{"compound": "orthorhombic Pt5Ti", "space_group": "#65", "method": "r²SCAN", "stiffness coefficient c11 [GPa]": 350, "stiffness coefficient c12 [GPa]": 215, "stiffness coefficient c13 [GPa]": 213, "stiffness coefficient c22 [GPa]": 353, "stiffness coefficient c23 [GPa]": 200, "stiffness coefficient c33 [GPa]": 352}
{"compound": "CuScZrSe4", "space_group": "Imma", "method": "r²SCAN", "stiffness coefficient c44 [GPa]": 35.8, "stiffness coefficient c55 [GPa]": 35.5, "stiffness coefficient c66 [GPa]": 22.3}
{"compound": "LiThF5", "space_group": "I41/a", "method": "r²SCAN", "stiffness coefficient c16 [GPa]": -3.3}
{"compound": "KNb4O5F", "space_group": "P4/mmm", "method": "r²SCAN", "stiffness coefficient c11 [GPa]": 457, "stiffness coefficient c12 [GPa]": 80.6, "stiffness coefficient c13 [GPa]": 63.2, "stiffness coefficient c33 [GPa]": 216, "stiffness coefficient c44 [GPa]": 57.8, "stiffness coefficient c66 [GPa]": 113}
{"compound": "triclinic C14H8N2O6U", "space_group": "#2", "method": "r2SCAN+rVV10", "stiffness coefficient c44 [GPa]": 41.2, "stiffness coefficient c55 [GPa]": 30.7, "stiffness coefficient c66 [GPa]": 19.0, "stiffness coefficient c14 [GPa]": 20.9, "stiffness coefficient c15 [GPa]": -19.2, "stiffness coefficient c16 [GPa]": -16.1}
{"compound": "monoclinic SnGaPt2", "space_group": "#11", "method": "r²SCAN", "stiffness coefficient c11 [GPa]": 211, "stiffness coefficient c12 [GPa]": 107, "stiffness coefficient c13 [GPa]": 123, "stiffness coefficient c22 [GPa]": 340, "stiffness coefficient c23 [GPa]": 81.8, "stiffness coefficient c33 [GPa]": 175}
{"compound": "cubic Ga5CuO8", "space_group": "#216", "method": "r²SCAN", "stiffness coefficient c11 [GPa]": 256, "stiffness coefficient c12 [GPa]": 154, "stiffness coefficient c44 [GPa]": 76.1}
{"compound": "tetragonal Ag6BaSe4", "space_group": "#139", "method": "r²SCAN", "stiffness coefficient c11 [GPa]": 76.2, "stiffness coefficient c12 [GPa]": 40.3, "stiffness coefficient c13 [GPa]": 50.1, "stiffness coefficient c33 [GPa]": 86.1, "stiffness coefficient c44 [GPa]": 13.7, "stiffness coefficient c66 [GPa]": 13.4}
{"compound": "Ag3Mn(PO4)2", "space_group": "P-1", "method": "r2SCAN+U", "stiffness coefficient c44 [GPa]": 31.7, "stiffness coefficient c55 [GPa]": 42.6, "stiffness coefficient c66 [GPa]": 42.9, "stiffness coefficient c14 [GPa]": 5.2, "stiffness coefficient c15 [GPa]": -6.2, "stiffness coefficient c16 [GPa]": 8.7}
{"compound": "VWMo2", "space_group": "P4/mmm", "method": "r²SCAN", "stiffness coefficient c11 [GPa]": 479, "stiffness coefficient c12 [GPa]": 157, "stiffness coefficient c13 [GPa]": 162, "stiffness coefficient c33 [GPa]": 479, "stiffness coefficient c44 [GPa]": 89.6, "stiffness coefficient c66 [GPa]": 95.0}
{"compound": "tetragonal ZnZr2Sc2", "space_group": "#139", "method": "r²SCAN", "stiffness coefficient c11 [GPa]": 124, "stiffness coefficient c12 [GPa]": 42.4, "stiffness coefficient c13 [GPa]": 63.8, "stiffness coefficient c33 [GPa]": 111, "stiffness coefficient c44 [GPa]": 55.7, "stiffness coefficient c66 [GPa]": 20.8}
{"compound": "CaMgAg6", "space_group": "Pmm2", "method": "r²SCAN", "stiffness coefficient c44 [GPa]": 24.1, "stiffness coefficient c55 [GPa]": 19.3, "stiffness coefficient c66 [GPa]": 24.4}
{"compound": "monoclinic ordered W0.5Mo0.5", "space_group": "#11", "method": "r²SCAN", "stiffness coefficient c11 [GPa]": 471, "stiffness coefficient c12 [GPa]": 212, "stiffness coefficient c13 [GPa]": 210, "stiffness coefficient c22 [GPa]": 482, "stiffness coefficient c23 [GPa]": 199, "stiffness coefficient c33 [GPa]": 480}
{"compound": "monoclinic Rh2La3Si4", "space_group": "#12", "method": "r²SCAN", "stiffness coefficient c11 [GPa]": 139, "stiffness coefficient c12 [GPa]": 77.5, "stiffness coefficient c13 [GPa]": 67.3, "stiffness coefficient c22 [GPa]": 158, "stiffness coefficient c23 [GPa]": 83.4, "stiffness coefficient c33 [GPa]": 142}
{"compound": "monoclinic SnAl2Ag2S6", "space_group": "#12", "method": "r²SCAN", "stiffness coefficient c11 [GPa]": 114, "stiffness coefficient c12 [GPa]": 31.1, "stiffness coefficient c13 [GPa]": 22.3, "stiffness coefficient c22 [GPa]": 116, "stiffness coefficient c23 [GPa]": 20.2, "stiffness coefficient c33 [GPa]": 149}
{"compound": "Np2Mo3Si4", "space_group": "P21/c", "method": "r²SCAN", "stiffness coefficient c11 [GPa]": 275, "stiffness coefficient c12 [GPa]": 101, "stiffness coefficient c13 [GPa]": 90.3, "stiffness coefficient c22 [GPa]": 277, "stiffness coefficient c23 [GPa]": 87.2, "stiffness coefficient c33 [GPa]": 301}